DFT results

According to r²SCAN, FeNiTa2 (space group Amm2) has a permittivity at 633 nm (ε1) of 6.1 and a permittivity at 633 nm (ε2) of 27.
At the HSE06 level, I7Na2RbTl4 (space group I4/mmm) shows a volume of 43.3 Å³/atom.
At the PET-OMAD-S (machine-learned potential) level, GaLaYZn (space group F-43m) shows a lowest optical phonon at the zone centre (negative if imaginary) of 114.5 cm⁻¹.
At the r²SCAN level, F6TcTl (space group R-3m) shows an energy above hull of 0.0 meV/atom, a cohesive energy of 4.00 eV/atom, a density of 5.40 g/cm³ and a formation energy with spin-orbit coupling of -2.272 eV/atom.
According to Eliashberg theory (on r2SCAN's linear response, with PBEsol's spin-orbit correction), TaMo2 (space group Fd-3m) has a Sommerfeld coefficient γ in r2SCAN, with any correction for spin-orbit coupling of 19.11 mJ/(mol K²), a superconducting temperature by anisotropic Eliashberg theory in r2SCAN, with any correction for spin-orbit coupling of 15.2 K, an electron-phonon coupling λ of 1.18, a superconducting temperature by isotropic Eliashberg theory of 14.5 K, a spread of the superconducting gap over the Fermi surface in r2SCAN, with any correction for spin-orbit coupling of 36 % and a London penetration depth without defects in r2SCAN, with any correction for spin-orbit coupling of 78 nm.
According to r²SCAN, Sr3Ge4 (space group Immm) has an interband ε2 (3 eV) of 15 and an interband ε2 (5 eV) of 5.9.
According to SevenNet-l3i5 (machine-learned potential), BiTeYb2 (space group R-3m) has a lowest optical phonon at the zone centre (negative if imaginary) of 52.16 cm⁻¹.
According to HSE06, VZn7 (space group Fm-3m) (remark: doubtful: a missing or small moment may come from starting with too little spin, or none) has a density of states within about 0.4 eV of the Fermi level of 0.250 states/eV per atom.
At the r²SCAN level, Hg3Li (space group P63/mmc) shows a states at Fermi level with spin-orbit coupling of 0.28 per eV per atom.
At the HSE06 level, ScNbO4 (space group C2/c) shows an electronic permittivity of 4.77, a refractive index of 2.18, a birefringence of 0.143, a reflectance below the gap of 0.138 and an electronic polarisability of 8.75 Å³ per formula unit.
According to PBEsol, ordered ScSn0.75Ge0.25 (space group Pmm2) (-2% uniaxial strain along [001]) has a volume of 21.6 Å³/atom.
According to r²SCAN, Mg3Pd2 (space group R-3) has a states at the Fermi level per eV per atom of its element (Pd 4d) of 0.12.